Simulation summary

Within HSE06, rhombohedral BiFeO₃ (space group R3c, #161) (temperature: 300) is found to have a proportion of heat-carrying phonon scattering due to 4-phonon interactions at 300 K (Peierls-Boltzmann equation, HSE06 hybrid functional) of 17.9 % and a Λ50 at 300 K (phonon BTE, HSE06) of 35.1 nm.